Simulation summary

α-Co2P2O7 in P21/c; r2SCAN+U (remark: without LO-TO splitting); maximum zone-center phonon frequency (no LO-TO splitting) 1225 1/cm